Computed values

compound, space group, method, result
Rb2Ra2Mn3TeO12, P-3m1, r2SCAN+U, volume of the unit cell (20 atoms) 306.4 Å³
Cu9Al27As18Se17S, #25, r2SCANh, volume of the unit cell (Z = 1) 1590 Å³
Ge6Si3C, #160, PET-MAD-S 1.6 (machine-learned potential), volume of the unit cell (hexagonal axes) 594.2 Å³; number of atoms in the cell 30
Ra3Sr2CaSe3Te3, #8, r2SCAN, volume of the unit cell 910.3 Å³; number of formula units Z 2
ZrHfO4, I-4m2, PBE+U, volume of the unit cell 173.7 Å³; number of formula units Z 2
AsOBr3, Pnma, r2SCAN+rVV10, volume of the unit cell (20 atoms) 564.6 Å³; volume per atom 28.23 Å³
La3YV4O16, #21, r2SCAN, volume of the unit cell (48 atoms) 706.6 Å³
AlSeCl, #59, HSE06+D3, volume of the unit cell 132.1 Å³; number of formula units Z 2
YRhP, #189, PET-OMat-S (machine-learned potential), volume of the unit cell 155.1 Å³; number of formula units Z 3
Ru11Si5, #221, r2SCAN+rVV10, volume of the unit cell (16 atoms) 208.2 Å³
Cd3Mg3S2Se4, #156, vdW-DF3-opt1, volume of the unit cell 310.3 Å³; number of atoms in the cell 12; volume per atom 25.85 Å³
Ru3Pt, #166, r2SCAN, volume of the unit cell (hexagonal axes) 670.1 Å³; number of atoms in the cell 48